Crystal & Space group & Functional & Remark & Result \\
\hline
AgCuCdSiS4 & I-4 & DFT (r2SCAN) & signs depend on the cell's orientation & purely electronic Pockels coefficient r41 -0.47 pm/V; purely electronic Pockels coefficient r63 -0.47 pm/V; purely electronic Pockels coefficient r13 -0.71 pm/V; purely electronic Pockels coefficient r51 -0.72 pm/V \\
cubic Ag$_{3}$CrO$_{4}$F & P$\bar{4}$3m & DFT (r2SCAN) & signs depend on the cell's orientation & purely electronic Pockels coefficient r41 -1.73 pm/V \\
rhombohedral Zn$_{3}$ScAlO$_{6}$ & R3m & DFT (r2SCAN) & signs depend on the cell's orientation & purely electronic Pockels coefficient r13 -0.25 pm/V; purely electronic Pockels coefficient r51 -0.26 pm/V; purely electronic Pockels coefficient r22 -0.03 pm/V; purely electronic Pockels coefficient r33 -0.01 pm/V \\
Cd3ZnS4 & P-43m & DFT (r2SCAN) & signs depend on the cell's orientation & purely electronic Pockels coefficient r41 -1.90 pm/V \\
rhombohedral CaMgP$_{2}$Se$_{6}$ & R3 & r²SCAN and r²SCAN+rVV10 & signs depend on the cell's orientation & purely electronic Pockels coefficient r22 1.45 pm/V; purely electronic Pockels coefficient r33 -0.73 pm/V; purely electronic Pockels coefficient r11 0.28 pm/V; purely electronic Pockels coefficient r41 0.00 pm/V; purely electronic Pockels coefficient r13 0.01 pm/V; purely electronic Pockels coefficient r51 0.01 pm/V \\
tetragonal ZnInAlTe$_{4}$ & I$\bar{4}$ & r²SCAN and r²SCAN+rVV10 & signs depend on the cell's orientation & purely electronic Pockels coefficient r41 4.09 pm/V; purely electronic Pockels coefficient r63 4.09 pm/V; purely electronic Pockels coefficient r51 -0.06 pm/V; purely electronic Pockels coefficient r13 -0.06 pm/V \\
rhombohedral MoTeSe & R3m & r²SCAN and r²SCAN+rVV10 & signs depend on the cell's orientation & purely electronic Pockels coefficient r33 7.18 pm/V; purely electronic Pockels coefficient r51 0.23 pm/V; purely electronic Pockels coefficient r13 0.10 pm/V; purely electronic Pockels coefficient r22 -0.16 pm/V \\
BaSrSi4O4N4 & P1 & DFT (r2SCAN) & signs depend on the cell's orientation & purely electronic Pockels coefficient r53 -0.12 pm/V; purely electronic Pockels coefficient r62 0.12 pm/V; purely electronic Pockels coefficient r21 0.12 pm/V; purely electronic Pockels coefficient r31 -0.12 pm/V; purely electronic Pockels coefficient r51 0.18 pm/V; purely electronic Pockels coefficient r13 0.19 pm/V \\
monoclinic BaAlBO$_{4}$ & Cm & DFT (r2SCAN) & signs depend on the cell's orientation & purely electronic Pockels coefficient r62 -0.83 pm/V; purely electronic Pockels coefficient r42 -0.91 pm/V; purely electronic Pockels coefficient r33 1.51 pm/V; purely electronic Pockels coefficient r11 1.64 pm/V; purely electronic Pockels coefficient r21 -0.83 pm/V; purely electronic Pockels coefficient r23 -0.91 pm/V \\
orthorhombic CaO$_{2}$ & Pna2$_{1}$ & DFT (r2SCAN) & signs depend on the cell's orientation & purely electronic Pockels coefficient r33 -2.08 pm/V; purely electronic Pockels coefficient r23 -0.52 pm/V; purely electronic Pockels coefficient r13 -0.59 pm/V; purely electronic Pockels coefficient r42 -0.48 pm/V; purely electronic Pockels coefficient r51 -0.55 pm/V \\
orthorhombic perovskite BiInO$_{3}$ & Pna2$_{1}$ & DFT (r2SCAN) & signs depend on the cell's orientation & purely electronic Pockels coefficient r33 1.45 pm/V; purely electronic Pockels coefficient r13 0.24 pm/V; purely electronic Pockels coefficient r51 0.26 pm/V; purely electronic Pockels coefficient r23 0.03 pm/V; purely electronic Pockels coefficient r42 0.03 pm/V \\
Ge5Si11 & P1 & DFT (r2SCAN) & signs depend on the cell's orientation & purely electronic Pockels coefficient r33 0.02 pm/V; purely electronic Pockels coefficient r53 0.02 pm/V; purely electronic Pockels coefficient r31 0.02 pm/V; purely electronic Pockels coefficient r61 0.02 pm/V; purely electronic Pockels coefficient r12 0.02 pm/V; purely electronic Pockels coefficient r22 -0.02 pm/V \\
orthorhombic BaCu$_{2}$SnSe$_{4}$ & Ama2 & r²SCAN and r²SCAN+rVV10 & signs depend on the cell's orientation & purely electronic Pockels coefficient r33 -2.13 pm/V; purely electronic Pockels coefficient r51 1.14 pm/V; purely electronic Pockels coefficient r23 -2.57 pm/V; purely electronic Pockels coefficient r42 -2.06 pm/V; purely electronic Pockels coefficient r13 1.22 pm/V \\
orthorhombic ordered Mg$_{0.75}$Hg$_{0.25}$Se & Pmn2$_{1}$ & r²SCAN and r²SCAN+rVV10 & signs depend on the cell's orientation & purely electronic Pockels coefficient r33 -2.37 pm/V; purely electronic Pockels coefficient r13 1.18 pm/V; purely electronic Pockels coefficient r51 1.17 pm/V; purely electronic Pockels coefficient r23 1.15 pm/V; purely electronic Pockels coefficient r42 1.11 pm/V \\
triclinic AlPSe$_{3}$S & P1 & r²SCAN and r²SCAN+rVV10 & signs depend on the cell's orientation & purely electronic Pockels coefficient r52 -3.39 pm/V; purely electronic Pockels coefficient r41 -3.41 pm/V; purely electronic Pockels coefficient r63 -3.51 pm/V; purely electronic Pockels coefficient r51 1.09 pm/V; purely electronic Pockels coefficient r11 0.87 pm/V; purely electronic Pockels coefficient r22 1.27 pm/V \\
alpha-Pb3V2O8 & C2 & DFT (r2SCAN) & signs depend on the cell's orientation & purely electronic Pockels coefficient r61 -0.70 pm/V; purely electronic Pockels coefficient r12 -0.62 pm/V; purely electronic Pockels coefficient r22 0.73 pm/V; purely electronic Pockels coefficient r41 0.32 pm/V; purely electronic Pockels coefficient r52 0.28 pm/V; purely electronic Pockels coefficient r43 0.04 pm/V \\
InNbO4 & Pnc2 & DFT (r2SCAN) & signs depend on the cell's orientation & purely electronic Pockels coefficient r33 0.77 pm/V; purely electronic Pockels coefficient r42 0.51 pm/V; purely electronic Pockels coefficient r23 0.45 pm/V; purely electronic Pockels coefficient r13 0.41 pm/V; purely electronic Pockels coefficient r51 0.45 pm/V \\
Te2SeO7 & Pmn21 & r²SCAN and r²SCAN+rVV10 & signs depend on the cell's orientation & purely electronic Pockels coefficient r33 0.92 pm/V; purely electronic Pockels coefficient r51 0.52 pm/V; purely electronic Pockels coefficient r23 -0.02 pm/V; purely electronic Pockels coefficient r13 0.53 pm/V; purely electronic Pockels coefficient r42 -0.02 pm/V \\
HP-Bi$_{2}$O$_{3}$ & P31c & DFT (r2SCAN) & signs depend on the cell's orientation & purely electronic Pockels coefficient r33 1.98 pm/V; purely electronic Pockels coefficient r51 -0.32 pm/V; purely electronic Pockels coefficient r13 -0.33 pm/V; purely electronic Pockels coefficient r11 -0.52 pm/V \\
SrCa(CO3)2 & Pmc21 & DFT (r2SCAN) & signs depend on the cell's orientation & purely electronic Pockels coefficient r23 -0.48 pm/V; purely electronic Pockels coefficient r42 -0.56 pm/V; purely electronic Pockels coefficient r13 0.47 pm/V; purely electronic Pockels coefficient r51 0.56 pm/V; purely electronic Pockels coefficient r33 -0.16 pm/V \\
β-SeO2 & Pmc21 & r²SCAN and r²SCAN+rVV10 & signs depend on the cell's orientation & purely electronic Pockels coefficient r33 2.71 pm/V; purely electronic Pockels coefficient r51 1.49 pm/V; purely electronic Pockels coefficient r13 1.09 pm/V; purely electronic Pockels coefficient r42 0.27 pm/V; purely electronic Pockels coefficient r23 0.24 pm/V \\